Simulation summary

DFT-r2SCAN predicts that CoC6N6H3 (P-31m) has an energy above hull of 391 meV/atom, a cohesive energy of 5.09 eV/atom and a density of 1.82 g/cm³. DFT-r2SCAN gives IrPdCuGa (F-43m) a nearest neighbours (Ir–Cu) of 2.60 Å, a nearest neighbours (Ir–Ga) of 2.60 Å and a nearest neighbours (Pd–Cu) of 2.60 Å. r2SCAN+SOC predicts that cubic YIn15P16 (Im-3m) has a density of states within about 0.4 eV of the Fermi level of 0.441 states/eV per atom. r2SCAN+rVV10 gives triclinic C26H24Cl2FeN8O10S2 (P-1) an energy above hull of 490 meV/atom, a cohesive energy of 4.70 eV/atom and a density of 1.81 g/cm³.